With r²SCAN, we obtain for Na$_3$Si$_5$B$_3$O$_{16}$ (P6$_3$) a unit cell volume (Z = 2) of 591.3 Å³ and a volume per atom of 10.95 Å³.
Calculations on Y3ScBiTe3 (Amm2) with PET-MAD-S 1.6 (machine-learned potential) yield a unit cell volume of 462.4 Å³ and a number of formula units Z of 2.
Calculations on LaBi$_3$S$_6$ (P2$_1$/m) with r²SCAN yield a unit cell volume of 504.6 Å³ and a number of formula units Z of 2.
With HSEsol, we obtain for vanadium digermanide (VGe$_2$) (I4/mmm) a unit cell volume (Z = 2) of 83.41 Å³ and a volume per atom of 13.90 Å³.